Simulation summary

DFT (PBEsol) run on Cu3AgBa2As4 (P-4m2) finished: density of states within about 0.4 eV of the Fermi level = 0.358 states/eV per atom
MS-PBEl run on SnHgSr2 (P4/mmm) finished: density of states within about 0.4 eV of the Fermi level = 0.458 states/eV per atom
HSE06 hybrid DFT run on CoHf15 (Cmmm) finished: density of states within about 0.4 eV of the Fermi level = 1.038 states/eV per atom
OFR2 run on Ir5Co5W2 (Pmmm), 1 + 1 superlattice finished: density of states within about 0.4 eV of the Fermi level = 0.960 states/eV per atom, spin polarisation near the Fermi level = -1.32 %, largest spin moment on one atom = 0.694 μB
r2SCAN meta-GGA run on Ti2WGe2 (P4/mbm), neutral N interstitial, 30-atom cell finished: density of states within about 0.4 eV of the Fermi level = 0.498 states/eV per atom
optB88-vdW run on W3NbSe5Te3 (P3m1), +3% uniaxial strain along [0001], other dimensions held finished: density of states within about 0.4 eV of the Fermi level = 0.272 states/eV per atom
HLE17 run on ZrHf2CN2 (Fmmm) finished: density of states within about 0.4 eV of the Fermi level = 0.252 states/eV per atom
DFT-LDA run on BiAu4Ba (F-43m), Sr_{Ba}, 25% Sr finished: density of states within about 0.4 eV of the Fermi level = 0.345 states/eV per atom
DFT (PBEsol) run on MoCr2Si (Ama2) finished: density of states within about 0.4 eV of the Fermi level = 0.657 states/eV per atom, shear modulus (Hill average) = 147.8 GPa, Young's modulus (Hill average) = 373.3 GPa, highest zone-centre vibration of the computed cell = 405.2 cm⁻¹, energy of mixing from Mo3Si and Cr3Si in the Pm-3n structure = 54.75 meV/atom, Poisson's ratio (Hill average) = 0.263
DFT (PBEsol) run on Si3CGe2 (P3m1), Sn_{Ge} (site 1 of 2), 1 in 8 finished: density of states within about 0.4 eV of the Fermi level = 0.169 states/eV per atom
optB88-vdW run on ordered Hf0.2Ti0.8C (I4/m) finished: density of states within about 0.4 eV of the Fermi level = 0.161 states/eV per atom
HSE12s run on In5Zn2Zr4 (P2/m), Hg_{Zn}, 25% Hg finished: density of states within about 0.4 eV of the Fermi level = 0.358 states/eV per atom
optB88-vdW run on Hf2MgC (P63/mmc), neutral V_{Mg}, 32-atom cell finished: density of states within about 0.4 eV of the Fermi level = 0.659 states/eV per atom
DFT (PBEsol) run on Ta2TiScO8 (P2) finished: density of states within about 0.4 eV of the Fermi level = 0.354 states/eV per atom, spin polarisation near the Fermi level = 67.76 %, largest spin moment on one atom = 0.685 μB
r2SCAN+rVV10 run on Mo2NiAl9 (P1), neutral Al-on-Mo antisite (next to 9 Al and 3 Ni), 36-atom cell finished: density of states within about 0.4 eV of the Fermi level = 0.318 states/eV per atom
HSE12s run on NiRhScSi3 (C2/m), Sn_{Si} (3-fold site), 1 in 24 finished: density of states within about 0.4 eV of the Fermi level = 0.289 states/eV per atom
r2SCAN meta-GGA run on Ga2AlRh3Ir3Sc3 (Imm2) finished: density of states within about 0.4 eV of the Fermi level = 0.223 states/eV per atom, highest zone-centre vibration of the computed cell = 341.3 cm⁻¹, energy of mixing from ScIrRhGa and ScIrRhAl in the F-43m structure = -1.043 meV/atom
PBEsol+SOC run on Sn2GeSi9 (P3m1), -1.2% uniaxial strain along [0001] finished: density of states within about 0.4 eV of the Fermi level = 0.122 states/eV per atom
r2SCAN meta-GGA run on Pt3RhLa2Si4 (P-4m2) (remark: doubtful: the average over energy may be far from the value at the Fermi level itself, and can even change the other way) finished: density of states within about 0.4 eV of the Fermi level = 0.486 states/eV per atom
MS-B86bl run on A15 niobium-tin (Pm-3n), As_{Nb}, 1 in 24 finished: density of states within about 0.4 eV of the Fermi level = 0.922 states/eV per atom
HISS run on CaNiGa6 (P4/mmm), Al substituting for Ga (9-fold site), 1 in 24 finished: density of states within about 0.4 eV of the Fermi level = 0.215 states/eV per atom
HSE06 hybrid DFT run on Y4In2O (I4/mmm), neutral Y-on-In antisite, 35-atom cell finished: density of states within about 0.4 eV of the Fermi level = 0.474 states/eV per atom
HSE06 hybrid DFT run on δ-molybdenum mononitride (P63mc) finished: density of states within about 0.4 eV of the Fermi level = 0.264 states/eV per atom
r2SCAN meta-GGA run on gamma-MoC (P-6m2), Zn substituting for Mo, 1 in 18 finished: density of states within about 0.4 eV of the Fermi level = 0.271 states/eV per atom